First-principles data

## CoPd₂Se₂ (space group No. 72)
DFT (r2SCAN) results
total magnetization: 0.00 μB per formula unit

## Ti₆Ni₁₇Si₇ (space group No. 225)
DFT (r2SCAN) results
magnetic moment: 0.00 μB/formula unit

## Rb₄SnSeCl₄ (space group No. 12)
r2SCAN+rVV10 results
magnetic moment: 0.00 μB/formula unit

## Nb₃VS₆ (space group No. 182)
DFT (r2SCAN) results
net magnetic moment: 0.00 μB/formula unit

## TbInF₆ (space group No. 225)
DFT (r2SCAN) results
remark: 4f moments left out
net moment per formula unit: 0.00 μB

## G-type La₂Si₂O₇
hybrid DFT (HSE06) results
magnetic moment: 0.00 μB per formula unit

## Gd2CuP2 (space group P63/mmc)
DFT (r2SCAN) results
net magnetic moment: 0.00 μB/formula unit

## SnAsTe3 (space group R3m)
rev-vdW-DF2 results
total magnetic moment: 0.00 μB per formula unit

## GePH₆Cl (space group No. 160)
r2SCAN+D4 results
magnetic moment per formula unit: 0.00 μB

## cubic RbGeI₃
r2SCAN+rVV10 results
magnetic moment: 0.00 μB per formula unit

## Na4Ni5O10 (space group P-1)
r2SCAN+U results
remark: the magnetic order is undecided
net moment per formula unit: 0.00 μB

## YCr₄Ge₂ (space group No. 136)
DFT-PBE results
total magnetic moment: 0.00 μB/formula unit

## YThS2 (space group P4/mmm)
DFT (r2SCAN) results
magnetic moment: 0.00 μB per formula unit

## LiZnGa₂ (space group No. 123)
DFT (LDA) results
total spin moment: 0.00 μB per formula unit

## tellurohauchecornite (BiNi₉TeS₈)
DFT (r2SCAN) results
magnetic moment per formula unit: 0.00 μB

## cubic perovskite BaRuO3 (space group Pm-3m)
DFT-PBEsol results
total magnetic moment per formula unit: 1.50 μB